With r²SCAN+rVV10, we obtain for AgSbS2 (space group P-1) an E_f of -0.26 eV/atom. Experiment gives AgSbS2 (phase not stated) a formation enthalpy of -103 kJ/mol (298 K, EMF).
With r2SCAN, we obtain for CsScO₂ (space group R-3m) an E_f of -2.80 eV/atom.
With r2SCAN, we obtain for Nd₆O₈(O₂) (space group C2/m) an E_f of -3.41 eV/atom.
Calculations on ZnSi4P4Br2 (space group P-3m1) with r²SCAN+rVV10 yield an E_f of -0.37 eV/atom.
Calculations on ScSF (space group Pmmn) with r²SCAN+D4 yield an E_f of -3.03 eV/atom.
Calculations on MoReFeB₂ (space group Cmmm) with r2SCAN yield an E_f of -0.35 eV/atom.
Calculations on BaPdPb₃ (space group I4mm) with r2SCAN yield an E_f of -0.56 eV/atom.
With r²SCAN+rVV10, we obtain for AcSn₂Br₇ (space group C2/c) an E_f of -1.40 eV/atom.
With MACE-MPA-0 (machine-learned potential), we obtain for LiAuSn (space group P6₃/mmc) an E_f of -0.44 eV/atom.
With r²SCAN+U, we obtain for zircon-type scandium vanadate an E_f of -3.07 eV/atom.
With PBE, we obtain for V₇S₈ (space group P-3m1) (nonmagnetic calculation) an E_f of -0.92 eV/atom.
With PBEsol, we obtain for TaWCo₆ (space group P-6m2) an E_f of -0.21 eV/atom.